Computed values

Na2MnH9 (P-62m) was studied in r²SCAN, where its cell volume equals 289.8 Å³ and its number of formula units Z equals 3.